## Al2SeSCl2 (P-1)
DFT-LDA results
unit-cell volume (Z = 2): 278.7 Å³